Task: estimate the r2SCAN result for VAuF6 (No. 148).
Answer: unit cell volume (hexagonal axes, Z = 3) 328.1 Å³